DFT results

HgGa4Sb4Se in No. 8, S-on-Sb substitution (site 4 of 4), substituted fraction x = 1/12 | DFT-LDA | calculated gap between filled and empty levels 0.000 eV
RbYGeS4 in No. 11 | r2SCAN with spin–orbit coupling | valence spin splitting 0.00 meV | valence spin splitting coefficient α 0.00 eV Å | conduction spin splitting 0.00 meV | conduction spin splitting coefficient α 0.00 eV Å
SrPuCl4 in C2/c | HSE06 hybrid DFT | calculated least direct gap 1.48 eV
K2ScTiAs2O in No. 71 | r2SCAN meta-GGA | formation energy -1.54 eV/atom
Sr2CuUS5 in No. 36 | r2SCAN meta-GGA | nearest neighbours (Cu–S) 2.27 Å | nearest neighbours (U–S) 2.53 Å | nearest neighbours (Sr–S) 2.89 Å
MnCo5Al4 in P4/mmm | r2SCAN meta-GGA | formation energy -0.45 eV/atom
La3In4Ge in No. 140 | r2SCAN meta-GGA | quadrupole coupling size (Ge) 5.14 MHz | highest NQR line (Ge) 0.857 MHz
MgMnPt6 in No. 123 | r2SCAN meta-GGA | permittivity at 633 nm (ε1) -5.7 | permittivity at 633 nm (ε2) 24
Y3Pd2 in No. 127 | r2SCAN meta-GGA | density of states within about 0.2 eV of the Fermi level 0.807 states/eV per atom
Nb on BAs(110) | r2SCAN with HSE06 band edges (remark: this method failed a lab check: a barrier's change between two contacts on one III–V crystal; this method failed a lab check: a barrier's change between two nitrides or other such compounds on Si or Ge) | electron barrier 1.24 eV | hole barrier 0.52 eV
GdNbO4 in C2/c, (11-1) surface, ending in O over Gd | r2SCAN meta-GGA | outer atoms move out from slab middle (O) 0.07 Å
Na3AlF6 in P21/c | r2SCAN-L | formation energy -3.26 eV/atom [measured: formation enthalpy = -3297 kJ/mol (cryolite, monoclinic, 298 K)]
C28H28CuN2O8 in No. 2 | r2SCAN+rVV10 shifted to the HSE06 gap | onset of direct absorption at 1 per μm 4.30 eV | calculated onset above band gap 1.44 eV | onset of direct absorption at 10 per μm 4.87 eV | direct absorption at 589 nm 0.00 per μm | efficiency of an ideal solar cell 0.5 μm thick by direct absorption 0.8 %
scandium oxysulfide(10-10) in No. 194 | r2SCAN meta-GGA | surface energy 0.93 J/m2
AlB2-type MgB2 in P6/mmm | AM05 (remark: the same as without the splitting, since it is a metal in AM05) | highest phonon at Γ with LO-TO splitting 694 cm⁻¹
ScLuO3 in No. 206, random alloy | r2SCAN meta-GGA | formation energy -3.84 eV/atom
BaGdO2 in No. 166 | HSE06 hybrid DFT | calculated band gap 0.00 eV
InGaO3(0001) covered by CaF2(111) | r2SCAN+rVV10 with HSE06 band edges | valence offset (film less substrate) -2.84 eV | conduction offset (film less substrate) 3.36 eV
Ge2VO6 in No. 14 | HSE06 hybrid DFT | calculated least direct gap 2.66 eV
HgZnSeS in No. 9, [010] axis strained uniaxially by -2.4% | GGA-PBEsol | lowest optical phonon at the zone centre (negative if imaginary) 32.16 cm⁻¹
Ru7Co in Fm-3m, -0.8% biaxial strain in the (001) plane | PET-OMat-S (machine-learned potential) | energy relative to the unstrained cell 2.312 meV/atom | mean in-plane stress, positive in tension -3.493 GPa
lanthanum scandate in No. 194 | r2SCAN meta-GGA | hole mass (in the ab plane) 4.1 m_e | hole mass (along c) 1.2 m_e
Sb in the Co matrix (T = 650 K) | r2SCAN meta-GGA | free energy of segregation to grain boundaries -0.845 eV | segregation energy at the deepest site -1.075 eV | volume added per dissolved atom 8.736 Å³
CH2HgN5 in No. 14 | r2SCAN+rVV10 | vibrational free energy (50 K) 164 meV/atom | vibrational free energy (100 K) 162 meV/atom | vibrational free energy (200 K) 152 meV/atom | vibrational free energy (298 K) 138 meV/atom | vibrational free energy (600 K) 71 meV/atom | vibrational free energy (1000 K) -61 meV/atom
Nb3VMn2 in No. 123 | r2SCAN meta-GGA | plasma frequency 5.34 eV | rms Fermi velocity 5.42 ×10⁵ m/s | resistivity times mean free path 9.90 ×10⁻¹⁶ Ω m² | lowest plasma frequency 4.38 eV | highest plasma frequency 5.76 eV | resistivity times mean free path along best axis 8.59 ×10⁻¹⁶ Ω m²
LiCd2AlO4 in No. 121, in the unit cell of LiZn2AlO4 | HSE06 hybrid DFT | calculated smallest direct gap 3.097 eV
LiTl2AlCl6 in No. 225 | r2SCAN meta-GGA | highest NQR line (Cl) 10.7 MHz
Rb2PdCuF6 in No. 225 | DFT-LDA | density of states within about 0.2 eV of the Fermi level 0.372 states/eV per atom | largest spin moment on one atom 0.000 μB
film of trigonal GeO2(01-11) on In2O3(100), fit 2 | r2SCAN+rVV10 | shortest distance across 1.70 Å
AgHg2BSe4 in I-4, Au substituting for Ag, 1 in 4 | HSE06 hybrid DFT | calculated widest gap near the Fermi level 0.445 eV | calculated gap between filled and empty levels 0.445 eV
LiMgPdF6 in No. 102 | r2SCAN meta-GGA | quadrupole coupling size (Mg) 6.07 MHz | highest NQR line (Mg) 1.69 MHz
Tl2SnVF6 in No. 59 | r2SCAN+U | nearest neighbours (V–F) 2.04 Å | nearest neighbours (Sn–F) 2.09 Å | nearest neighbours (Tl–F) 2.57 Å